| Compound | Symmetry | Method | Result |
|---|---|---|---|
| Ag2AsSe3 | Imm2 | r²SCAN | volume of the unit cell 310.6 Å³; number of formula units Z 2; volume per atom 25.88 Å³ |
| orthorhombic Cu2Pd5O8 | No. 71 | r²SCAN | unit-cell volume 404.1 Å³; number of formula units Z 2; volume per atom 13.47 Å³ |
| tetragonal Zr4AuAs | No. 124 | SevenNet-0 (machine-learned potential) | unit cell volume (12 atoms) 249.0 Å³; volume per atom 20.75 Å³ |
| MgCdZn2O4 | I-42m | MACE-MPA-0 (machine-learned potential) | cell volume V 213.8 Å³; number of formula units Z 2 |
| quaternary Heusler VFeCoAl | No. 216 | GGA-PBEsol | unit cell volume (16 atoms) 183.0 Å³ |
| trigonal ScNiB3 | No. 156 | r²SCAN | unit cell volume (Z = 3) 140.1 Å³; volume per atom 9.340 Å³ |
| Hf3V2W4 | Immm | GGA-PBEsol | unit cell volume (Z = 2) 300.7 Å³ |
| HgGaSeCl | P3m1 | r2SCAN+rVV10 | volume of the unit cell (4 atoms) 110.9 Å³ |